First-principles data

DFT (r2SCAN) run on Ce2UTaN6 (#14) finished: energy above hull = 35 meV/atom, cohesive energy = 6.59 eV/atom, states at Fermi level = 0.52 per eV per atom, unenhanced Sommerfeld coefficient = 12.3 mJ/(mol K²), density = 9.53 g/cm³, formation energy with spin-orbit coupling = -1.602 eV/atom
r2SCAN+rVV10 run on Ta2WTe6 (#12) finished: energy above hull = 31 meV/atom, cohesive energy = 4.75 eV/atom, states at Fermi level = 0.24 per eV per atom, unenhanced Sommerfeld coefficient = 5.22 mJ/(mol K²), density = 9.13 g/cm³, formation energy with spin-orbit coupling = -0.283 eV/atom
DFT (r2SCAN) run on La2Ag3Zn (Cm) finished: energy above hull = 1 meV/atom, cohesive energy = 3.32 eV/atom, states at Fermi level = 0.78 per eV per atom, unenhanced Sommerfeld coefficient = 10.98 mJ/(mol K²), density = 7.74 g/cm³
DFT (r2SCAN) run on TiNbZnIn (Pmmm) finished: energy above hull = 39 meV/atom, cohesive energy = 3.94 eV/atom, states at Fermi level = 0.52 per eV per atom, unenhanced Sommerfeld coefficient = 4.92 mJ/(mol K²), density = 7.71 g/cm³
DFT (r2SCAN) run on TiCu4Zn (#216) finished: energy above hull = 58 meV/atom, cohesive energy = 3.69 eV/atom, states at Fermi level = 0.26 per eV per atom, unenhanced Sommerfeld coefficient = 3.66 mJ/(mol K²), density = 7.95 g/cm³
DFT (r2SCAN) run on ScZrZn (#63) finished: energy above hull = 70 meV/atom, cohesive energy = 3.93 eV/atom, states at Fermi level = 0.70 per eV per atom, unenhanced Sommerfeld coefficient = 4.95 mJ/(mol K²), density = 5.46 g/cm³
DFT (r2SCAN) run on Y2Pd12Ga7 (#147) finished: energy above hull = 38 meV/atom, cohesive energy = 4.43 eV/atom, states at Fermi level = 0.44 per eV per atom, unenhanced Sommerfeld coefficient = 21.8 mJ/(mol K²), density = 9.29 g/cm³
DFT (r2SCAN) run on Ti2WC3 (C2/m) finished: energy above hull = 41 meV/atom, cohesive energy = 7.40 eV/atom, states at Fermi level = 0.30 per eV per atom, unenhanced Sommerfeld coefficient = 4.26 mJ/(mol K²), density = 8.62 g/cm³, formation energy with spin-orbit coupling = -0.692 eV/atom
DFT (r2SCAN) run on MgAu7 (#225) finished: energy above hull = 31 meV/atom, cohesive energy = 3.39 eV/atom, states at Fermi level = 0.32 per eV per atom, unenhanced Sommerfeld coefficient = 6.08 mJ/(mol K²), density = 16.69 g/cm³, formation energy with spin-orbit coupling = -0.183 eV/atom
r2SCAN+U run on CaCo(PO4)2 (#12) finished: energy above hull = 103 meV/atom, states at Fermi level = 0.25 per eV per atom, unenhanced Sommerfeld coefficient = 7.2 mJ/(mol K²), density = 3.34 g/cm³
DFT (r2SCAN) run on Sr3Ni2Al7 (#166) finished: energy above hull = 89 meV/atom, cohesive energy = 3.66 eV/atom, states at Fermi level = 0.52 per eV per atom, unenhanced Sommerfeld coefficient = 14.9 mJ/(mol K²), density = 3.87 g/cm³
DFT (r2SCAN) run on Pt3Ag2 (#164) finished: energy above hull = 29 meV/atom, cohesive energy = 4.59 eV/atom, states at Fermi level = 0.68 per eV per atom, unenhanced Sommerfeld coefficient = 8.00 mJ/(mol K²), density = 16.73 g/cm³, formation energy with spin-orbit coupling = -0.028 eV/atom
DFT (r2SCAN) run on MgRh7 (#225) finished: energy above hull = 0.0 meV/atom, cohesive energy = 5.12 eV/atom, states at Fermi level = 0.98 per eV per atom, unenhanced Sommerfeld coefficient = 18.48 mJ/(mol K²), density = 11.15 g/cm³
DFT (r2SCAN) run on Ni8SiB2 (#12) finished: energy above hull = 57 meV/atom, cohesive energy = 5.20 eV/atom, states at Fermi level = 0.56 per eV per atom, unenhanced Sommerfeld coefficient = 14.5 mJ/(mol K²), density = 8.06 g/cm³
DFT (r2SCAN) run on La2Rh3Pt (#166) finished: energy above hull = 0.0 meV/atom, cohesive energy = 5.84 eV/atom, states at Fermi level = 0.57 per eV per atom, unenhanced Sommerfeld coefficient = 8.04 mJ/(mol K²), density = 11.41 g/cm³, formation energy with spin-orbit coupling = -0.861 eV/atom
DFT (r2SCAN) run on AgGa3Al4 (#44) finished: energy above hull = 129 meV/atom, cohesive energy = 3.10 eV/atom, states at Fermi level = 0.35 per eV per atom, unenhanced Sommerfeld coefficient = 6.56 mJ/(mol K²), density = 5.06 g/cm³